{"formula": "PbIn2Au2Sb", "sg": "#160", "xc": "HSE06", "calculated band gap [eV]": 0.0}
{"formula": "PtNiZr4", "sg": "#97", "xc": "r²SCAN", "calculated band gap with spin-orbit coupling [eV]": 0.00}
{"formula": "AgRuF7", "sg": "P21/c", "xc": "HSE06", "electronic permittivity": 3.24, "refractive index": 1.80, "birefringence": 0.306, "reflectance below the gap": 0.081, "electronic polarisability [Å³ per formula unit]": 12.5}
{"formula": "Na4MnPu3S8", "sg": "R-3m", "xc": "r²SCAN", "sizes of spin moments (with spin-orbit coupling, Mn) [μB]": 4.44, "sizes of spin moments (with spin-orbit coupling, Pu) [μB]": 4.30, "net spin moment (with spin-orbit coupling) [μB per formula unit]": 8.56}
{"formula": "NbCuNa2S4", "sg": "#121", "xc": "HSEsol", "remark": "doubtful", "electron effective mass [electron masses]": 0.81}
{"formula": "Si28.5Ca6.7Y4.4O40.5N19.9 glass", "xc": "r2SCAN+rVV10", "remark": "a learned potential made the glass; this method failed its lab check; its conductivities tend to be low", "Allen-Feldman thermal conductivity at 300 K [W/(m K)]": 0.838, "thermal diffusivity at 300 K [mm²/s]": 0.427}
{"formula": "RbK2TaTe4", "sg": "I-42m", "xc": "r2SCAN+rVV10", "field gradient Vzz (Rb) [×10²¹ V/m²]": -4.76, "field gradient's asymmetry (Rb)": 0.00, "quadrupole coupling size (Rb) [MHz]": 15.4, "highest NQR line (Rb) [MHz]": 7.68, "field gradient Vzz (K) [×10²¹ V/m²]": -2.14, "field gradient's asymmetry (K)": 0.14}
{"formula": "gallium monotelluride", "sg": "#160", "xc": "r2SCAN+rVV10", "mean phonon frequency (Ga) [cm-1]": 161, "mean phonon frequency (Te) [cm-1]": 109}
{"formula": "Co3MoTi4(110) slab", "sg": "#123", "case": "8.5 Å thick layer", "xc": "vdW-DF-C09", "remark": "doubtful: it includes the strain energy of another functional's geometry", "surface energy [J/m²]": 2.5}
{"formula": "Sc2TiAlO", "sg": "P4/mmm", "xc": "r²SCAN", "magnetic moment [μB per atom]": 0.0}
{"formula": "Hg4ZnSe5", "sg": "R3m", "xc": "HSE06+D3", "calculated least direct gap [eV]": 0.16, "density [g/cm³]": 7.79, "energy above competing phases [meV/atom]": 20}
{"formula": "DyCu2Ge2", "sg": "I4/mmm", "case": "(103) surface", "xc": "RPBE", "adsorption energy of H by RPBE [eV]": 0.05}
{"formula": "B4C", "sg": "Cm", "xc": "optB86b-vdW", "remark": "in the model cell's axes, which needn't be the real crystal's", "elastic constant C11 [GPa]": 494, "elastic constant C12 [GPa]": 100, "elastic constant C13 [GPa]": 93.9, "elastic constant C33 [GPa]": 547, "elastic constant C44 [GPa]": 201, "elastic constant C66 [GPa]": 183}
{"formula": "gallium(III) iodate", "sg": "#173", "case": "holes in the valence band", "xc": "r2SCAN + spin-orbit coupling", "remark": "The holes are so heavy that they may hop rather than move in bands, which the calculation assumes", "Seebeck coefficient at 900 K (doping 1e+18 per cm³) [μV/K]": 868, "Seebeck coefficient at 900 K (doping 1e+19 per cm³) [μV/K]": 670, "Seebeck coefficient at 900 K (doping 1e+20 per cm³) [μV/K]": 472, "Seebeck coefficient at 900 K (doping 1e+21 per cm³) [μV/K]": 273}
{"formula": "Ga3Co2Sc", "sg": "#63", "xc": "WC", "density of states within about 0.4 eV of the Fermi level [states/eV per atom]": 0.583}
{"formula": "Sr3SbBO3", "sg": "#194", "case": "N substitutional on O", "xc": "r2SCAN with HSE06 band edges", "remark": "further charges may be stable", "emission width at 300 K (electron capture at charge 0) [eV]": 0.55}
{"formula": "lanthanum vanadate (001) covered by osmium diantimonide (010)", "xc": "r2SCAN+rVV10 with HSE06 band edges", "valence offset (film less substrate) [eV]": 3.08, "conduction offset (film less substrate) [eV]": -1.15}
{"formula": "SrSn5Te6", "sg": "C2/m", "xc": "r2SCAN+rVV10 shifted to the HSE06 gap", "refractive index at long wavelengths": 5.19, "electronic permittivity": 27.0, "refractive index at 589 nm": 4.86, "birefringence at long wavelengths": 0.099, "birefringence at 589 nm": 1.614, "onset of direct absorption at 1 per μm [eV]": 0.92}
{"formula": "TiCrFeGa", "sg": "F-43m", "xc": "r²SCAN", "Curie temperature [K]": 1550, "mean field temperature [K]": 1900, "Curie Weiss temperature [K]": 1900, "magnon bandwidth [meV]": 423, "spin wave stiffness [meV Å²]": 1100, "exchange stiffness [pJ/m]": 25}
{"formula": "GaZnCo2", "sg": "#123", "xc": "r²SCAN", "formation energy [eV per atom]": -0.1}
{"formula": "Zn4Ag3Mg", "sg": "#71", "xc": "r²SCAN", "interband ε2 (0.5 eV)": 41, "interband ε2 (0.75 eV)": 15, "interband ε2 (1 eV)": 14, "interband ε2 (1.25 eV)": 17, "interband ε2 (1.5 eV)": 19, "interband ε2 (2 eV)": 14}
{"formula": "SNAS (NbAl3Sr3Si2O14)", "xc": "r²SCAN", "elastic constant (C11) [GPa]": 165, "elastic constant (C12) [GPa]": 65.1, "elastic constant (C13) [GPa]": 75.6, "elastic constant (C33) [GPa]": 207, "elastic constant (C44) [GPa]": 63.7, "elastic constant (C14) [GPa]": -4.7}
{"formula": "brownmillerite GaMnCa2O5", "sg": "#46", "xc": "r²SCAN", "nearest neighbours (Ga–O) [Å]": 1.82, "nearest neighbours (Mn–O) [Å]": 1.92, "nearest neighbours (Ca–O) [Å]": 2.30}
{"formula": "YMnGe", "sg": "Pnma", "xc": "r²SCAN", "highest mode slope [cm-1/GPa]": 4.5, "highest mode Gruneisen parameter": 1.61, "least Gruneisen parameter of modes from 50 cm-1": 0.6, "bulk modulus [GPa]": 82}